Simulation summary

formula & space group & functional & total spin moment per formula unit [μB] \\
\hline
LaSbTe & P4/nmm & DFT-PBE & 0.00 \\
yttrium cobalt silicide YCoSi & P4/nmm, no. 129 & r2SCAN+SOC & 0.25 \\